ScZrGe (#129) was studied in r2SCAN+D3(BJ)-ATM, where its conventional cell volume (6 atoms) equals 123.6 Å³ and its volume per atom equals 20.60 Å³.

Mg5VO6 (C2/m) was studied in PBEsol, where its conventional cell volume equals 226.1 Å³ and its number of formula units Z equals 2.

Within r2SCAN, Sr6Pd5O15 (C2) is found to have a conventional cell volume (Z = 2) of 719.7 Å³.

NiLi7 (Fm-3m) was studied in MS-B86bl, where its conventional cell volume (Z = 4) equals 531.0 Å³.